Simulation summary

crystal & method & result \\
\hline
cubic potassium(110) on orthorhombic RbO(011) & r²SCAN+rVV10 & shortest distance across the interface 2.62 Å; interface dipole potential step ΔV 1.39 eV \\
cubic lanthanum monosulfide (100) on tantalum nitride (11-20) (P-62m) & r²SCAN+rVV10 & shortest distance across the interface 2.53 Å \\